crystal & space group & method & result \\
\hline
RuCoIrNiSi8 & Pmm2, orthorhombic & PBEsol & unit cell volume (12 atoms) 165.9 Å³ \\
RuRh2Pt6 & C2/m & PBEsol & cell volume (18 atoms) 260.8 Å³ \\
CaBe2Ge2-type ThNi2P2 & - & r²SCAN & cell volume 151.1 Å³; number of atoms in the cell 10; volume per atom 15.11 Å³ \\
In2AlP3 & I-4m2, tetragonal & MS2 & unit-cell volume 285.0 Å³; number of formula units Z 2 \\
LiLaSe2 & P21/c, monoclinic & r²SCAN & cell volume 392.2 Å³; number of formula units Z 4 \\
Fe2Co3Si & P-3m1, trigonal & r²SCAN & unit cell volume (Z = 1) 66.96 Å³ \\
SnCd2Te3 & I4/mmm, tetragonal & PBE & cell volume 356.4 Å³; number of atoms in the cell 12 \\
face-centered cubic palladium & - & SevenNet-0 (machine-learned potential) & cell volume V 61.88 Å³; number of atoms in the cell 4 \\
HfZrO4 (HZO) & I-4m2, tetragonal & PBE & volume of the conventional unit cell (12 atoms) 173.0 Å³ \\
CsRhPbSn3 & Fmm2, orthorhombic & PBE & unit cell volume (Z = 8) 1608 Å³; volume per atom 33.49 Å³ \\
LaCuBi2 & P4/nmm, tetragonal & HSE06 & unit cell volume 213.4 Å³; number of formula units Z 2 \\
LuScCu2O2SeS & Imm2, orthorhombic & SevenNet-0 (machine-learned potential) & unit-cell volume 471.1 Å³; number of formula units Z 4; volume per atom 14.72 Å³ \\